Task: estimate the PET-OMat-S (machine-learned potential) result for C40 tantalum digermanide.
Answer: volume of the unit cell (9 atoms) 148.2 Å³ and volume per atom 16.46 Å³

Task: estimate the r²SCAN result for SmRu2CP [Cmcm].
Answer: unit cell volume (20 atoms) 298.2 Å³

Task: estimate the HSE06 result for WTa5Al2 [No. 115].
Answer: conventional cell volume 136.0 Å³, number of formula units Z 1 and volume per atom 17.01 Å³

Task: estimate the PBEsol result for CaF2-type cobalt disilicide.
Answer: cell volume 149.9 Å³, number of formula units Z 4 and volume per atom 12.49 Å³

Task: estimate the rVV10 result for Ge2Si [No. 119].
Answer: unit cell volume (Z = 4) 279.6 Å³

Q: What does WC give for LiZrIrGe [No. 216]?
A: The unit-cell volume is 242.0 Å³, the number of formula units Z is 4 and the volume per atom is 15.13 Å³.

Q: What does r²SCAN give for CuTi2N3 [No. 166]?
A: The unit cell volume (hexagonal axes) is 194.4 Å³ and the number of atoms in the cell is 18.

Q: What does PET-MAD-S 1.6 (machine-learned potential) give for WMoSO3 [No. 38]?
A: The conventional cell volume is 153.2 Å³ and the number of formula units Z is 2.